Zr4NiRu3 in Pmmm, no. 47; DFT (r2SCAN); energy above the convex hull 50 meV atom⁻¹; energy of cohesion 6.39 eV atom⁻¹; Fermi-level density of states 0.36 per eV per atom; bare linear specific-heat coefficient γb 6.80 mJ/(mol K²); crystallographic density Dx 8.80 g/cc
Ir; DFT (r2SCAN); phonon entropy Sph(50 K) 2.5 J/(mol K); phonon entropy Sph(100 K) 11.3 J/(mol K); phonon entropy Sph(200 K) 25.5 J/(mol K); phonon entropy Sph(298 K) 34.9 J/(mol K); phonon entropy Sph(600 K) 51.9 J/(mol K); phonon entropy Sph(1000 K) 64.6 J/(mol K); vs measured: standard entropy = 35.505 J/(mol K) (fcc, 298 K)
RuIr in Pmma, no. 51; PBEsol+DMFT; γ 4.348 mJ/(mol K²)
K2Na3P3O10 in C2/c, no. 15; DFT (r2SCAN); Cv(50 K) 72 J/(mol K); Cv(100 K) 167 J/(mol K); Cv(200 K) 265 J/(mol K); Cv(298 K) 319 J/(mol K); Cv(600 K) 396 J/(mol K); Cv(1000 K) 427 J/(mol K)
ScCu4In in F-43m; PET-OMAD-S (machine-learned potential); lowest zone-centre optic mode frequency (negative when imaginary) 93.50 1/cm; isotropically averaged linear thermal expansion coefficient (TEC) at 300 K 14.92 ppm/°C; heat-capacity-weighted average of the mode Grüneisen parameters at 300 K 1.886; constant-pressure heat capacity (Cp) at 300 K 145.80 J/(mol K); entropy at 298.15 K 208.56 J/(mol K)
Sr3RuO6 in C2/m, no. 12; PBEsol+DMFT; γ 63.17 mJ/(mol K²)
Fr2CuAmBr6 in Fm-3m, no. 225; r2SCAN+rVV10; energy above the convex hull 3 meV atom⁻¹; Fermi-level density of states 0.41 per eV per atom; bare linear specific-heat coefficient γb 9.6 mJ/(mol K²); crystallographic density Dx 6.11 g/cc; formation energy per atom including spin-orbit coupling -1.643 eV atom⁻¹
Na6CoS4 in P6_3mc, no. 186; DFT (r2SCAN); phonon entropy Sph(50 K) 30 J/(mol K); phonon entropy Sph(100 K) 111 J/(mol K); phonon entropy Sph(200 K) 254 J/(mol K); phonon entropy Sph(298 K) 353 J/(mol K); phonon entropy Sph(600 K) 538 J/(mol K); phonon entropy Sph(1000 K) 676 J/(mol K)
HfGeSe in P4/nmm, no. 129; DFT (r2SCAN); energy above the convex hull 0.0 meV atom⁻¹; energy of cohesion 5.30 eV atom⁻¹; Fermi-level density of states 0.11 per eV per atom; bare linear specific-heat coefficient γb 0.78 mJ/(mol K²); crystallographic density Dx 9.71 g/cc; formation energy per atom including spin-orbit coupling -1.041 eV atom⁻¹; vs measured: density = 9.8 g/cm³ (tetragonal, X-ray density from lattice parameters)
RuWMoO8 in Cm, no. 8, (100) in-plane biaxial strain of -0.75%; PBEsol+DMFT; γ 8.92 mJ/(mol K²)
EuAg2Zn3 in P6/mmm, no. 191; DFT (r2SCAN); energy above the convex hull 1 meV atom⁻¹; energy of cohesion 2.30 eV atom⁻¹; Fermi-level density of states 0.55 per eV per atom; bare linear specific-heat coefficient γb 7.80 mJ/(mol K²); crystallographic density Dx 8.22 g/cc
La2CoGaO6 in R-3, no. 148; r2SCAN+U, harmonic, at constant volume; harmonic isochoric heat capacity at 298 K from r2SCAN with a Hubbard U correction 198 J/(mol K)
ZnRhSnS4 in Imma; DFT (r2SCAN); energy above the convex hull 89 meV atom⁻¹; energy of cohesion 3.74 eV atom⁻¹; Fermi-level density of states 0.28 per eV per atom; bare linear specific-heat coefficient γb 4.62 mJ/(mol K²); crystallographic density Dx 5.03 g/cc; formation energy per atom including spin-orbit coupling -0.594 eV atom⁻¹
Ta2FeCo9 in P4/mmm, no. 123; DFT (r2SCAN); energy above the convex hull 64 meV atom⁻¹; energy of cohesion 5.30 eV atom⁻¹; Fermi-level density of states 0.46 per eV per atom; bare linear specific-heat coefficient γb 12.8 mJ/(mol K²); crystallographic density Dx 11.25 g/cc; formation energy per atom including spin-orbit coupling -0.045 eV atom⁻¹
RbBO2 in R-3c, no. 167; DFT (r2SCAN); phonon entropy Sph(50 K) 14.0 J/(mol K); phonon entropy Sph(100 K) 36.8 J/(mol K); phonon entropy Sph(200 K) 70.0 J/(mol K); phonon entropy Sph(298 K) 94.4 J/(mol K); phonon entropy Sph(600 K) 147.2 J/(mol K); phonon entropy Sph(1000 K) 192.8 J/(mol K); vs measured: standard entropy = 94.3 J/(mol K) (298 K)
monoclinic NbTe2 in C2/m; PBEsol+DMFT; γ 3.174 mJ/(mol K²); vs measured: Sommerfeld coefficient = 3 mJ/(mol K²)